Computed values

We ran MACE-MPA-0 (machine-learned potential) on Na5CuN2 (I4/mmm, tetragonal) (under 2 GPa pressure) and found that its volume is 22.2 Å³/atom.
We ran LDA on BaPt3O6 (Cmmm, orthorhombic) (remark: doubtful: it includes the strain energy of another functional's geometry) and found that its formation energy is -1.22 eV/atom.
When ScMgIr (I4mm, tetragonal) is calculated with r²SCAN, the field gradient Vzz (Sc) is 2.13 ×10²¹ V/m², the field gradient's asymmetry (Sc) is 0.00, the quadrupole coupling size (Sc) is 11.4 MHz, the highest NQR line (Sc) is 2.43 MHz, the field gradient Vzz (Mg) is 0.34 ×10²¹ V/m² and the field gradient's asymmetry (Mg) is 0.00.
We ran r²SCAN on Ag2AlBSe4 (I-4, tetragonal) (at T = 300 K) and found that its lattice thermal conductivity is 0.74 W/(m K), its isotopically pure lattice thermal conductivity is 0.75 W/(m K), its lattice thermal conductivity in 100 nm grains is 0.67 W/(m K), its lattice thermal diffusivity is 0.44 mm²/s, its isochoric heat capacity is 1.70 MJ/(m³ K) and its heat capacity weighted anharmonic linewidth percent of frequency is 4.7.
We ran r²SCAN+rVV10 on CuZrSbO5 (P1) and found that its volume is 12.2 Å³/atom.
We ran r²SCAN+rVV10 on 1L-antimonene supported on NiSi2 (111) (remark: the sheet didn't stay whole) and found that its unrelaxed work of separation is 1.063 J/m², its spacing is 2.392 Å, its work function of the contact is 4.749 eV and its change of vacuum level on adding the sheet is -0.284 eV.
When a complex of Si-site C and Si-site P in zinc-blende Si0.5Ge0.5 (ordered alloy structure) is calculated with HSE06 (remark: C_Si–P_Si(+1) can rearrange into a lower defect), the net spin moment (charge +1) is 0 μB.
When Ba2Cd2O2TeSe (P3m1, trigonal) is calculated with r²SCAN+rVV10, the electron density of states mass is 0.27 m_e, the effective density of conduction states at 300 K is 3.4e+18 per cm³, the distance to the next conduction band is 1.21 eV, the hole mass is 0.76 m_e, the hole density of states mass is 2.2 m_e and the effective density of valence states at 300 K is 7.9e+19 per cm³.
We ran r²SCAN+rVV10 on SrGa2Br8 (C2/m, monoclinic) and found that its mean electron effective mass is 0.46 m_e.
When Am7O12 (R-3, rhombohedral) is calculated with r²SCAN, the magnetisation is 1.60 T and the spin polarisation at Fermi level is 100 %.
We ran r²SCAN+U+rVV10 on K2Hg2NiBr8 (P-1) and found that its largest spin moment within a sphere is 1.65 μB.
We ran PBEsol on LiTl2TiCl6 (R-3, rhombohedral) and found that its density of states within about 0.4 eV of the Fermi level is 0.398 states/eV per atom, its spin polarisation near the Fermi level is 97.79 % and its largest spin moment on one atom is 0.830 μB.
We ran G0W0 with spin-orbit coupling on AuIrSe4 (P2/m, monoclinic) and found that its calculated band gap is 0.67 eV.
We ran r²SCAN on YGa6Al (P4/mmm, tetragonal) and found that its reflectance (450 nm) is 81 %, its reflectance (550 nm) is 82 %, its reflectance (633 nm) is 82 % and its reflectance (650 nm) is 82 %.
We ran r²SCAN+U on a (110)-oriented surface of Ca2V3O8 (C2/m, monoclinic) (O-terminated, with O and CaV beneath) and found that its outer atoms move out from slab middle (O) is -0.05 Å.
We ran r²SCAN on Ca3RhZn3 (C2/m, monoclinic) and found that its electrons per atom (filled shells, Rh 4d) is 9.0, its band centre from the Fermi level (filled shells, Rh 4d) is -2.02 eV, its electrons per atom (filled shells, Zn 3d) is 10 and its band centre from the Fermi level (filled shells, Zn 3d) is -7.27 eV.
When Co6Al19 (C2/m) is calculated with r²SCAN, the states at the Fermi level is 0.27 per eV per atom.
When Li3CuBr6 (R3, rhombohedral) is calculated with HSE06, the hole mass (harmonic mean over directions) is 0.823 m_e and the largest spin moment on one atom is 0.654 μB.
We ran r²SCAN+U on a (10-110)-oriented surface of RbFe(SeO3)(SeO4) (R-3m, rhombohedral) (O-terminated, with O, O and Se beneath) and found that its outer atoms move out from slab middle (O) is -0.58 Å.
When Y9In3C2 (P-3m1, trigonal) is calculated with r²SCAN, the wavelength (dip in reflectance) is 520 nm and the reflectance (dip in reflectance) is 41 %.
We ran r²SCAN+rVV10 on tetragonal Nb5Te4 (110) covered by cubic TaC (100) and found that its work of separation is 0.917 J/m², its shortest distance across is 2.16 Å and its contact potential is -0.129 eV.
When Li2PbThTe4 (P2/m) is calculated with r²SCAN+rVV10, the energy above hull is 24 meV/atom, the cohesive energy is 3.91 eV/atom, the density is 6.55 g/cm³ and the formation energy with spin-orbit coupling is -1.047 eV/atom.
We ran HSE06+D3 on C18H8O4 (P21/c, monoclinic) and found that its calculated band gap is 3.37 eV.
We ran PBEsol on Y3AlO (Pm-3m) and found that its density of states within about 0.4 eV of the Fermi level is 0.542 states/eV per atom.
We ran PBEsol on LaCu5 (F-43m, cubic) and found that its volume is 14.8 Å³/atom.
When Ni-site Cr in La2MgNiO6 (R-3, rhombohedral) is calculated with r²SCAN with HSE06 band edges (remark: Its formation energy is below zero at every Fermi level, so either the crystal takes up this defect in bulk, or a competing phase that would limit it isn't listed), the zero phonon line (hole capture at charge 0) is 1.45 eV, the relaxation energy (hole capture at charge 0) is 0.58 eV, the mean phonon energy (hole capture at charge 0) is 71 meV, the lower bound on the Huang Rhys factor (hole capture at charge 0) is 8.1, the classical barrier to nonradiative capture (hole capture at charge 0) is 0.33 eV and the emission peak if radiative (hole capture at charge 0) is 0.88 eV.
We ran PBEsol on RaCr2Bi2 (I4/mmm, tetragonal) (under 1 GPa pressure) and found that its volume is 27.5 Å³/atom.
We ran PBEsol on a (101)-oriented surface of AgBi2O6 (P42/mnm, tetragonal) and found that its surface energy is 0.60 J/m2.
When the (103) surface of Pt4HgZn3 (P4/mmm) is calculated with r²SCAN, the surface energy is 1.33 J/m2.
When NaCo2(SO3)2(OH)·H2O (P-1) is calculated with HSE06, the sizes of the largest moments within atomic spheres (Co) is 2.64 μB.
When a (201)-oriented surface of YTaC2 (Pnma, orthorhombic) is calculated with r²SCAN, the surface energy is 2.10 J/m2.
We ran r²SCAN+U and HSE06 on AgZnFeF6 (P-31c, trigonal) and found that its electronic permittivity is 2.44, its ionic permittivity is 4.32, its refractive index is 1.56, its birefringence is 0.045, its reflectance below the gap is 0.048 and its electronic polarisability is 9.58 Å³ per formula unit.